We ran r2SCAN+D3(BJ) on a 2D sheet of MgSb2F8 (#12) (1 layer) and found that its cleaving energy is 0.4 J/m2. We ran HSE06+D3 on a 2D sheet of NbS2F2 (#2) (2 layers) and found that its cleaving energy is 0.2 J/m2. We ran PET-OMat-S+D3(BJ) (machine-learned potential) on a 2D sheet of BaSeS (#63) (1 layer) and found that its cleaving energy is 0.5 J/m2. When a 2D sheet of 1T''-vanadium ditelluride (2 layers) is calculated with r2SCAN+D3(BJ) (remark: doubtful), the cleaving energy is 0.5 J/m2. When a 2D sheet of PdPtSe4 (#12) (2 layers) is calculated with rVV10, the cleaving energy is 0.7 J/m2. We ran r2SCAN+D3(BJ) on a sheet of PtNb2S6 (C2/m) (1 layer) and found that its cleaving energy is 0.4 J/m2.